First-principles data

We ran GGA-PBEsol on tetragonal SiS2 (space group I-42d) (-0.8% biaxial strain in the (001) plane) and found that its frequency of the lowest Γ-point optical mode (negative values denote imaginary frequencies) is 117.0 1/cm, its mean phonon thermal conductivity κph at a temperature of 300 K is 10.77 W/m·K, its lattice contribution to the thermal conductivity normal to the c axis at 300 K is 9.634 W/m·K, its phonon thermal conductivity along the c-axis at 300 K is 13.04 W/m·K and its directionally averaged lattice thermal conductivity at 300 K without isotope scattering is 10.94 W/m·K.

We ran r²SCAN on ZrTiAs2 (space group P63mc) and found that its CIE L* is 74, its a* is 1, its yellowness (b*) is 5 and its C* is 6.

When TiNiSn(110) on a GeS(001) substrate is calculated with r²SCAN+rVV10, the work of separation is 1.71 J m⁻², the minimum atom–atom distance between film and substrate is 2.22 Å and the interface dipole barrier is -0.191 eV.

We ran r²SCAN+rVV10 shifted to the HSE06 gap on BaSmAuTe3 (space group Cmcm) (remark: 4f levels left out) and found that its calculated E_onset − Eg is 0.67 eV, its absorption threshold for vertical transitions at α = 10 μm⁻¹ is 2.63 eV, its direct absorption coefficient at 589 nm is 3.7 per μm and its limiting efficiency of a 0.5-micrometre-thick solar cell based on the direct absorption spectrum is 18.9 %.

When Y₆Au₂Se (space group P2₁/c, no. 14) is calculated with r²SCAN, the average QTAIM charge of Y is 1.21 e, the average QTAIM charge of Au is -2.77 e and the average QTAIM charge of Se is -1.70 e.

When SbAsP2 (space group Cm) is calculated with r²SCAN+rVV10, the in-plane me* is 0.82 m0, the conduction-band density-of-states effective mass is 0.72 m0, the CB effective density of states at 300 K is 1.5e+19 cm^-3, the energy separation between the two lowest conduction bands is 0.94 eV, the hole effective mass mh* is 0.20 m0 and the in-plane hole mass is 0.14 m0.

When CuAl3As2Se2 (space group P-4m2) (temperature: 300, mass of: Cu, mass: 27.0) is calculated with Boltzmann equation in r²SCAN, with Cu's mass set to 27, the relative coherence contribution to the lattice thermal conductivity at 300 K (BTE, r2SCAN, one element's mass changed) is 0.28 %, the Γ_4ph/Γ_total of heat-carrying phonons at 300 K (r2SCAN, BTE, mass of one element changed) is 19.7 %, the phonon mean free path at 50% cumulative lattice thermal conductivity at 300 K (BTE, r2SCAN, one element's mass changed) is 183.9 nm, the a-axis lattice thermal conductivity κ_lat at 300 K with mass substitution on one element (r2SCAN, phonon BTE) is 26.94 W/m·K, the κl,b (300 K, BTE, r2SCAN, mass substitution on one element) is 26.94 W/m·K and the κL along c at 300 K (r2SCAN BTE, mass of one atomic species changed) is 15.57 W/m·K.

When C3H5KN4O3S (space group P21/c) is calculated with r²SCAN+rVV10, the K 3p PDOS per atom integrated over occupied states is 6.0, the occupied K 3p band center relative to the valence band maximum is -10.76 eV, the C 2p PDOS per atom integrated over occupied states is 2.9, the occupied C 2p band center relative to the valence band maximum is -5.06 eV, the O 2p PDOS per atom integrated over occupied states is 4.9 and the occupied O 2p band center relative to the valence band maximum is -2.32 eV.